Simulation summary

PBEsol gives tetragonal Co2NbTi2W (I4/mmm) a cell volume V of 337.5 Å³ and a number of formula units Z of 4.
r2SCAN predicts that rhombohedral Cr2CuLiO6 (R3) has a cell volume V (hexagonal axes, Z = 3) of 278.7 Å³ and a volume per atom of 9.290 Å³.
PBEsol predicts that rhombohedral AlGaN2 (R3m) has a cell volume V (hexagonal axes) of 131.3 Å³ and a number of formula units Z of 3.
r2SCAN+U predicts that monoclinic NbO4V (P21/c) has a cell volume V (12 atoms) of 133.6 Å³.
r2SCAN gives orthorhombic CoLi2OSe (Pmc21) a cell volume V of 123.4 Å³ and a number of atoms in the cell of 10.
r2SCAN gives Mg2AgZn3 (R-3m) a cell volume V (hexagonal axes) of 299.7 Å³, a number of formula units Z of 3 and a volume per atom of 16.65 Å³.
LDA predicts that Sr2Ca3Bi2O2 (P-4m2) has a cell volume V of 220.5 Å³ and a number of atoms in the cell of 9.
r2SCAN predicts that hexagonal CoLa3S7Si (P63) has a cell volume V of 533.0 Å³ and a number of formula units Z of 2.
PBEsol predicts that AuZnPt4 (Pm) has a cell volume V of 90.68 Å³ and a number of formula units Z of 1.
PBEsol gives 2H-copper aluminum oxide (P63/mmc) a cell volume V (8 atoms) of 79.37 Å³.
r2SCAN predicts that hexagonal BBeY (P63/mmc) has a cell volume V of 85.68 Å³ and a number of atoms in the cell of 6.
r2SCANh gives monoclinic N24P7ReZn16 (Cm) a cell volume V (Z = 2) of 1019 Å³.
r2SCAN+rVV10 predicts that hexagonal Bi2FeLu6 (P-62m) has a cell volume V (Z = 1) of 230.4 Å³.
MS0 gives CoPt7 (Fm-3m) (remark: doubtful: the cell isn't fully relaxed) a cell volume V of 461.6 Å³, a number of formula units Z of 4 and a volume per atom of 14.42 Å³.
HSE06+D3 predicts that triclinic HoIn16S48Sc15 (P1) has a cell volume V of 1798 Å³ and a number of atoms in the cell of 80.
r2SCAN+rVV10 gives tetragonal Br7K3Sn2 (I4/mmm) a cell volume V of 915.8 Å³ and a number of formula units Z of 2.
r2SCAN+rVV10 predicts that cubic As2Sn (Pa-3) has a cell volume V (Z = 4) of 286.1 Å³.
PBEsol gives triclinic Al5AsBi3InP2 (P1) a cell volume V of 646.6 Å³ and a number of formula units Z of 2.
HISS gives orthorhombic Ga2In3MgO8 (Imm2) a cell volume V (Z = 2) of 337.3 Å³ and a volume per atom of 12.05 Å³.
r2SCAN gives tetragonal GaNSm (P4/nmm) a cell volume V of 97.80 Å³, a number of atoms in the cell of 6 and a volume per atom of 16.30 Å³.
vdW-DF3-opt1 predicts that tetragonal HfSc3Zn4 (P4/mmm) has a cell volume V (Z = 1) of 141.2 Å³.
vdW-DF3-opt2 predicts that CsBiGeS4 (P21/c) has a cell volume V of 785.7 Å³, a number of formula units Z of 4 and a volume per atom of 28.06 Å³.
rVV10 gives 1T-tungsten diselenide (P-3m1) a cell volume V (3 atoms) of 64.77 Å³.
r2SCAN gives rock-salt InN (Fm-3m) a cell volume V of 100.9 Å³ and a number of atoms in the cell of 8.